crystal & space group & case & theory & result \\
\hline
Mn$_{5}$GePo$_{3}$ & P4/nmm, tetragonal & - & r²SCAN+rVV10 & magnetic moment per atom 0.0 Bohr magnetons per atom \\
La$_{6}$Zn$_{2}$C & P2$_{1}$/c, monoclinic & - & r2SCAN & number of electrons outside the atoms per formula unit 0.22 \\
Y2ScRhGa3Si2 & Amm2 & - & r2SCAN & bare conduction-electron plasma energy E$_{p}$ 2.85 eV; smallest principal Drude plasma energy ħω_p 2.70 eV; lowest plasmon energy 15.25 eV; opaque-surface solar absorptance α$_{sol}$ 49 %; visible transmittance T$_{vis}$ at a film thickness of 10 nm 22 %; width of the hyperbolic frequency range 0.00 eV \\
V$_{4}$SiSe$_{4}$S$_{4}$ (1 1 0) & F$\bar{4}$3m, cubic & top layer half a plane of Se$_{2}$S$_{2}$, then V, V$_{2}$SiSe$_{2}$S$_{2}$, V and Se$_{2}$S$_{2}$, from the bulk band edges & HSE06 & surface electron affinity 4.4 eV \\
V$_{5}$MoFe$_{4}$ & P4/mmm, tetragonal & - & MACE-MPA-0 (machine-learned potential) & lowest zone-centre optic mode frequency (negative when imaginary) 71.99 cm-1 \\
Li2B2S5 & Cmcm & - & HSE06 & computed minimum direct band gap 3.51 eV; bandgap calculated with spin–orbit coupling (SOC) 3.42 eV \\
Hg$_{3}$Al$_{3}$Sb$_{3}$SO$_{2}$ & Cm, monoclinic & - & r2SCAN & lowest zone-centre optic mode frequency (negative when imaginary) 27.61 cm-1 \\
orthorhombic ZnSiN2 & Pna21 & - & mBJ & effective mass of electrons 0.37 m_e \\
cubic BN(100)/KMnF$_{3}$(100) interface & - & - & r²SCAN+rVV10 with HSE06 band edges & hole barrier from BN into KMnF$_{3}$ 0.804 eV; electron barrier from KMnF$_{3}$ into BN 1.52 eV \\
Sr$_{3}$Ag$_{3}$Zn$_{8}$ & Immm, orthorhombic & - & r2SCAN & closest Zn–Zn contact distance 2.65 Å; minimum Ag–Zn interatomic distance 2.67 Å; minimum Sr–Zn interatomic distance 3.16 Å \\
CrMnZn & Imm2, orthorhombic & - & r2SCAN & magnitude of C$_{Q}$(Mn) 10.8 MHz; highest Mn NQR frequency 3.05 MHz; V$_{zz}$ at the Zn nucleus -3.87 ×10²¹ V/m²; asymmetry parameter of the electric field gradient at Zn 0.15; magnitude of C$_{Q}$(Zn) 11.4 MHz; highest Zn NQR frequency 3.41 MHz \\
Ti$_{2}$AlC(0001) on a KErTe$_{2}$(10$\bar{1}$4) substrate & - & - & r²SCAN+rVV10 & shortest film–substrate distance 2.75 Å; interfacial dipole shift 1.68 eV \\